Ti4VC4 (space group I4/m)
functional: PET-OMat-S (machine-learned potential)
volume of the unit cell (18 atoms): 198.8 Å³

Cs3LiGe4 (space group Pnma)
functional: r2SCAN meta-GGA
volume of the unit cell: 1142 Å³
number of formula units Z: 4
volume per atom: 35.68 Å³

ordered ZrTe0.5Se0.5 (space group Amm2)
functional: PET-OMat-S (machine-learned potential)
unit cell volume: 531.0 Å³
number of atoms in the cell: 24

ScAg3Hg2 (space group P2_1/m)
functional: r2SCAN meta-GGA
unit cell volume (Z = 2): 229.4 Å³

CaSiN2 (space group I-42d)
functional: B3PW91
volume of the conventional unit cell: 193.0 Å³
number of formula units Z: 4

MgGeF6 (space group Fm-3m)
functional: r2SCAN meta-GGA
unit-cell volume: 427.5 Å³
number of atoms in the cell: 32

SrCaAg (space group I4mm)
functional: r2SCAN meta-GGA
unit-cell volume (6 atoms): 204.5 Å³
volume per atom: 34.08 Å³

MoTe2 (space group Pnnm)
functional: MACE-MPA-0 (machine-learned potential)
unit cell volume: 141.0 Å³
number of atoms in the cell: 6

Ba3SrTa2O9 (space group P-3m1)
functional: MACE-MPA-0 (machine-learned potential)
cell volume (15 atoms): 241.5 Å³

Sc4AsP2Te (space group Cmmm)
functional: MACE-MPA-0 (machine-learned potential)
volume of the unit cell (16 atoms): 334.4 Å³

MgAu8 (space group P-31m)
functional: r2SCAN meta-GGA
volume of the unit cell (Z = 1): 157.0 Å³

TiIrCdAl (space group F-43m)
functional: vdW-DF-cx
cell volume V (Z = 4): 249.2 Å³
volume per atom: 15.58 Å³

Ga2TaAsO8 (space group Cmmm)
functional: r2SCAN+D3(BJ)-ATM+SOC
volume of the conventional unit cell (24 atoms): 243.0 Å³
volume per atom: 10.13 Å³

RhNiSi3Ge (space group P2/m)
functional: r2SCAN meta-GGA
conventional cell volume (12 atoms): 174.0 Å³

Tl2CdSiTe4 (space group I-42m)
functional: r2SCAN+rVV10
unit cell volume (16 atoms): 503.7 Å³

HfTa2Ge2Si4 (space group C222)
functional: PET-OMat-S (machine-learned potential)
unit cell volume (Z = 2): 283.2 Å³
volume per atom: 15.73 Å³

Ag2InGa2Sn3 (space group C222)
functional: SevenNet-l3i5 (machine-learned potential)
remark: doubtful: it relaxed to a cell whose proportions differ from the given one's by over 8%
cell volume V: 372.3 Å³
number of atoms in the cell: 16

Li3ZnAg3 (space group Amm2)
functional: r2SCAN meta-GGA
volume of the unit cell (Z = 4): 427.9 Å³
volume per atom: 15.28 Å³

Ta44MnB90 (space group C2/m)
functional: DFT (PBEsol)
volume of the unit cell (270 atoms): 2433 Å³
volume per atom: 9.010 Å³

InNiSb (space group F-43m)
functional: DFT (PBEsol)
unit cell volume: 236.9 Å³
number of atoms in the cell: 12

Y2CuInS4 (space group Cmcm)
functional: r2SCAN meta-GGA
cell volume: 728.3 Å³
number of formula units Z: 4

Y4CuGa3 (space group P4/mmm)
functional: r2SCAN meta-GGA
cell volume: 178.6 Å³
number of atoms in the cell: 8

CeNi2Al5 (space group Immm)
functional: r2SCAN meta-GGA
cell volume V: 266.2 Å³
number of formula units Z: 2
volume per atom: 16.64 Å³

GaSn2Bi (space group Fm-3m)
functional: r2SCAN+rVV10
cell volume: 419.7 Å³
number of atoms in the cell: 16
volume per atom: 26.23 Å³

MgCN2 (space group I-4m2)
functional: r2SCAN-L
unit cell volume (Z = 2): 110.0 Å³

HfZr3O8 (space group Pmmm)
functional: MACE-MPA-0 (machine-learned potential)
volume of the unit cell: 135.6 Å³
number of formula units Z: 1

Cu3Co (space group Pmmm)
functional: rVV10
cell volume V (Z = 1): 47.61 Å³
volume per atom: 11.90 Å³

Pb2MnHgO4 (space group P4/mmm)
functional: DFT (PBE)
unit-cell volume: 145.8 Å³
number of formula units Z: 1

KZnAs (space group P6_3/mmc)
functional: r2SCAN meta-GGA
unit-cell volume (Z = 2): 157.3 Å³

VAu3 (space group P4/mmm)
functional: mBEEF
remark: not the ground state; doubtful
volume of the unit cell (Z = 1): 63.69 Å³

Cd3HgS4 (space group P-43m)
functional: DFT (PBEsol)
unit cell volume: 199.8 Å³
number of formula units Z: 1

TiNiGe (space group P6_3/mmc)
functional: r2SCAN meta-GGA
cell volume V: 81.78 Å³
number of formula units Z: 2